Ti2NbVSe8 (Pmmm) was studied in DFT (LDA) (remark: another spin order may be lower), where its total spin moment per formula unit equals 0.87 μB.